{"compound": "mawsonite (Cu6Fe2SnS8)", "system": "at 300 K", "method": "r2SCAN meta-GGA", "lattice thermal conductivity (a) [W/(m K)]": 4.2, "lattice thermal conductivity (b) [W/(m K)]": 4.2, "lattice thermal conductivity (c) [W/(m K)]": 4.3}